Computed values

Calculations on Cl2 La3 Si3 in C2/m, No. 12 with r²SCAN+rVV10 yield an energy above the ground-state hull of 0.0 meV atom⁻¹, an atomization energy per atom of 5.26 eV/atom, a DOS(E_F) of 0.29 per eV per atom, an unrenormalized Sommerfeld coefficient γ_0 of 5.36 mJ/(mol K²) and a ρ_calc of 4.70 g/cm^3. With r²SCAN+rVV10, we obtain for SiC2N6H12F6 in C2/m, No. 12 a C_V at 50 K of 62 J/(mol K), a C_V at 100 K of 130 J/(mol K), a C_V at 200 K of 235 J/(mol K), a C_V at 298 K of 313 J/(mol K), a C_V at 600 K of 448 J/(mol K) and a C_V at 1000 K of 532 J/(mol K). Calculations on Dy1 Mn1 O3 in Pnma, No. 62 with r²SCAN+U yield a vibrational entropy at 50 K of 6.5 J/(mol K), a vibrational entropy at 100 K of 24.0 J/(mol K), a vibrational entropy at 200 K of 64.5 J/(mol K), a vibrational entropy at 298 K of 99.5 J/(mol K), a vibrational entropy at 600 K of 176.0 J/(mol K) and a vibrational entropy at 1000 K of 237.0 J/(mol K). Calculations on Hf1 O4 Zr1 in Cmmm, No. 65 with r²SCAN yield a C_V at 50 K of 16.8 J/(mol K), a C_V at 100 K of 46.8 J/(mol K), a C_V at 200 K of 91.8 J/(mol K), a C_V at 298 K of 115.8 J/(mol K), a C_V at 600 K of 139.2 J/(mol K) and a C_V at 1000 K of 145.8 J/(mol K). With r²SCAN, we obtain for Li9 N1 S3 in Pm-3m, No. 221 a C_V at 50 K of 22 J/(mol K), a C_V at 100 K of 94 J/(mol K), a C_V at 200 K of 207 J/(mol K), a C_V at 298 K of 259 J/(mol K), a C_V at 600 K of 306 J/(mol K) and a C_V at 1000 K of 317 J/(mol K). Calculations on Ni2 Pt1 Ti2 in P4/mbm, No. 127 with r²SCAN yield an energy above the ground-state hull of 18 meV atom⁻¹, an atomization energy per atom of 5.53 eV/atom, a DOS(E_F) of 0.56 per eV per atom, an unrenormalized Sommerfeld coefficient γ_0 of 6.60 mJ/(mol K²), a ρ_calc of 10.13 g/cm^3 and a formation energy with SOC of -0.659 eV/atom. With r²SCAN+rVV10, we obtain for amorphous Zr39La22Si20Y19 oxide (remark: a learned potential made the glass) a S_vib(300 K) of 2.38 k_B per atom and a zero-point energy (ZPE) of 70.4 meV atom⁻¹. Calculations on PtAg3 in Pm-3m with r²SCAN yield an energy above the ground-state hull of 27 meV atom⁻¹, an atomization energy per atom of 3.59 eV/atom, a DOS(E_F) of 0.30 per eV per atom, an unrenormalized Sommerfeld coefficient γ_0 of 2.80 mJ/(mol K²), a ρ_calc of 12.95 g/cm^3 and a formation energy with SOC of 0.002 eV/atom. Calculations on Ru3 Ta2 Zr1 in P4/mmm, No. 123 with r²SCAN yield an energy above the ground-state hull of 46 meV atom⁻¹, an atomization energy per atom of 7.23 eV/atom, a DOS(E_F) of 0.65 per eV per atom, an unrenormalized Sommerfeld coefficient γ_0 of 9.24 mJ/(mol K²), a ρ_calc of 12.76 g/cm^3 and a formation energy with SOC of -0.487 eV/atom. With r²SCAN, we obtain for Ag12 Al3 In1 in P4/mmm, No. 123 an energy above the ground-state hull of 39 meV atom⁻¹, an atomization energy per atom of 3.00 eV/atom, a DOS(E_F) of 0.28 per eV per atom, an unrenormalized Sommerfeld coefficient γ_0 of 10.6 mJ/(mol K²) and a ρ_calc of 9.06 g/cm^3. With a learned potential, harmonic, at constant volume, without any electrons' part, on a structure that the potential relaxed and DFT didn't, we obtain for NbH in R-3m a harmonic vibrational heat capacity at T = 298 K using a machine-learning force field (MLFF) of 25.6 J/(mol K). Calculations on Ti2Co2Pd2GaAl in P-4m2 with PBEsol+DMFT yield a linear specific heat coefficient γ of 34.792 mJ/(mol K²). Calculations on Al1 N5 Si3 in P2_1/m, No. 11 with PET-MAD, harmonic, on a structure that the potential relaxed and DFT didn't yield an upper edge divided by lower edge of the lowest-frequency gap in the phonon spectrum computed with a machine-learning force field (1 without a gap) of 1, a zero-point vibrational energy (ZPVE) from a machine-learning interatomic potential of 109.6 meV atom⁻¹ and a vibrational entropy at 298 K from a machine-learning potential of 83.7 J/(mol K). With r²SCAN+rVV10, we obtain for Ag1 Br8 Hg2 Tl2 in C2/m, No. 12 an energy above the ground-state hull of 10 meV atom⁻¹, an atomization energy per atom of 2.26 eV/atom, a DOS(E_F) of 0.14 per eV per atom, an unrenormalized Sommerfeld coefficient γ_0 of 4.3 mJ/(mol K²), a ρ_calc of 6.60 g/cm^3 and a formation energy with SOC of -0.600 eV/atom. With r²SCAN, we obtain for Ru2 Si1 Sn1 in P4/mmm, No. 123 an energy above the ground-state hull of 102 meV atom⁻¹, an atomization energy per atom of 5.42 eV/atom, a DOS(E_F) of 0.28 per eV per atom, an unrenormalized Sommerfeld coefficient γ_0 of 2.64 mJ/(mol K²), a ρ_calc of 10.02 g/cm^3 and a formation energy with SOC of -0.287 eV/atom. Calculations on As1 Ca1 Ni4 P2 in P4/mmm, No. 123 with PBEsol+DMFT yield a linear specific heat coefficient γ of 13.808 mJ/(mol K²). With r²SCAN, we obtain for In1 Mg1 Pt1 Sc1 in F-43m, No. 216 an energy above the ground-state hull of 115 meV atom⁻¹, an atomization energy per atom of 4.18 eV/atom, a DOS(E_F) of 0.49 per eV per atom, an unrenormalized Sommerfeld coefficient γ_0 of 4.60 mJ/(mol K²), a ρ_calc of 8.39 g/cm^3 and a formation energy with SOC of -0.716 eV/atom. Calculations on MgPdF6 in R-3 with r²SCAN yield a C_V at 50 K of 24.0 J/(mol K), a C_V at 100 K of 69.6 J/(mol K), a C_V at 200 K of 129.6 J/(mol K), a C_V at 298 K of 159.2 J/(mol K), a C_V at 600 K of 187.2 J/(mol K) and a C_V at 1000 K of 195.2 J/(mol K). With r²SCAN+U, we obtain for FeBO3 in Pnma a C_V at 50 K of 5.5 J/(mol K), a C_V at 100 K of 25.0 J/(mol K), a C_V at 200 K of 58.0 J/(mol K), a C_V at 298 K of 78.0 J/(mol K), a C_V at 600 K of 106.0 J/(mol K) and a C_V at 1000 K of 117.0 J/(mol K). Calculations on Bi-substituted CuZn (1 of 10 Zn sites) with r²SCAN (remark: it fails the test of stability) yield a relative volume of formation of -5.31 %, a formation enthalpy ΔH_f of -0.01019 eV/atom and an energy relative to competing phases of 0.087 eV/atom. When LiCl(H2O) (phase not stated) is measured, the heat capacity is 23.6 cal/(mol K) (279 to 360 K). With r²SCAN, we obtain for LiCl·H2O in Cmcm a C_V at 50 K of 16.5 J/(mol K), a C_V at 100 K of 41.5 J/(mol K), a C_V at 200 K of 67.0 J/(mol K), a C_V at 298 K of 80.5 J/(mol K), a C_V at 600 K of 96.5 J/(mol K) and a C_V at 1000 K of 105.5 J/(mol K). Calculations on Ga3 Rh5 in Cmmm, No. 65 with r²SCAN yield an energy above the ground-state hull of 29 meV atom⁻¹, an atomization energy per atom of 4.98 eV/atom, a DOS(E_F) of 0.55 per eV per atom, an unrenormalized Sommerfeld coefficient γ_0 of 10.40 mJ/(mol K²) and a ρ_calc of 10.94 g/cm^3. Calculations on TiAl6 in C2/m with PBEsol+DMFT yield a linear specific heat coefficient γ of 13.559 mJ/(mol K²). With r²SCAN, we obtain for Al2 Ba3 Si2 in Immm, No. 71 an energy above the ground-state hull of 0.0 meV atom⁻¹, an atomization energy per atom of 3.69 eV/atom, a DOS(E_F) of 0.39 per eV per atom, an unrenormalized Sommerfeld coefficient γ_0 of 6.44 mJ/(mol K²) and a ρ_calc of 3.91 g/cm^3.